DFT results

According to DFT (r2SCAN), PdP2O6 (space group No. 15) has an E_hull of 29 meV/atom, a cohesion energy of 4.94 eV atom⁻¹ and a crystal density of 3.58 g/cm3.
According to DFT (r2SCAN), KIr(PO4)2 (space group No. 12) has an E_hull of 8 meV/atom, a cohesion energy of 5.01 eV atom⁻¹, a crystal density of 4.23 g/cm3, a formation enthalpy with spin-orbit coupling of -1.900 eV atom⁻¹ and a SOC-corrected cohesive energy of 4.96 eV atom⁻¹.
According to DFT (r2SCAN), Bi4Ru6O19 (space group No. 1) has an E_hull of 77 meV/atom, a cohesion energy of 4.62 eV atom⁻¹, a crystal density of 8.00 g/cm3 and a formation enthalpy with spin-orbit coupling of -1.077 eV atom⁻¹.
At the r2SCAN+U level, Cs2LiCrO4 (space group No. 9) shows an E_hull of 0.0 meV/atom and a crystal density of 4.31 g/cm3.
At the DFT (r2SCAN) level, NaInS2 (space group No. 166) shows an E_hull of 0.0 meV/atom, a cohesion energy of 3.45 eV atom⁻¹ and a crystal density of 3.99 g/cm3.
According to DFT (r2SCAN), SnO(SO4) (space group No. 15) has an E_hull of 24 meV/atom, a cohesion energy of 4.43 eV atom⁻¹, a crystal density of 4.15 g/cm3 and a formation enthalpy with spin-orbit coupling of -1.512 eV atom⁻¹.
At the DFT (r2SCAN) level, CsTl2YF6 (space group R-3) shows an E_hull of 49 meV/atom, a cohesion energy of 4.53 eV atom⁻¹, a crystal density of 5.54 g/cm3 and a formation enthalpy with spin-orbit coupling of -3.063 eV atom⁻¹.
According to DFT (r2SCAN), Na5LuMo4O16 (space group No. 88) has an E_hull of 0.0 meV/atom, a cohesion energy of 5.40 eV atom⁻¹ and a crystal density of 4.27 g/cm3.
According to DFT (r2SCAN), CsBO2 (space group No. 167) has an E_hull of 0.0 meV/atom, a cohesion energy of 5.57 eV atom⁻¹ and a crystal density of 3.86 g/cm3. Experimentally, CsBO2 (cubic) has a density of 3.7 g/cm³ (approximate).
At the r2SCAN+rVV10 level, C7H5LaO7S (space group No. 2) shows an E_hull of 159 meV/atom, a cohesion energy of 5.47 eV atom⁻¹ and a crystal density of 2.70 g/cm3.
According to DFT (r2SCAN), Ag9Ge2O8(NO3) (space group No. 1) has an E_hull of 3 meV/atom, a cohesion energy of 3.65 eV atom⁻¹ and a crystal density of 6.54 g/cm3.
According to DFT (r2SCAN), GdCuO2 (space group No. 166) has an E_hull of 22 meV/atom, a cohesion energy of 5.90 eV atom⁻¹ and a crystal density of 6.56 g/cm3.
At the DFT (r2SCAN) level, Na8P8O24·6H2O (space group No. 2) shows an E_hull of 30 meV/atom, a cohesion energy of 4.55 eV atom⁻¹ and a crystal density of 2.21 g/cm3.
According to DFT (r2SCAN), LiAc2SbO6 (space group No. 12) has an E_hull of 0.0 meV/atom, a cohesion energy of 5.69 eV atom⁻¹, a crystal density of 8.51 g/cm3 and a formation enthalpy with spin-orbit coupling of -2.861 eV atom⁻¹.
According to r2SCAN+rVV10, CsCaTmBr6 (space group No. 149) (remark: 4f levels left out) has an E_hull of 31 meV/atom and a crystal density of 3.78 g/cm3.
According to r2SCAN+rVV10, C18H22CoN4O16 (space group No. 2) has an E_hull of 428 meV/atom, a cohesion energy of 4.63 eV atom⁻¹ and a crystal density of 1.70 g/cm3.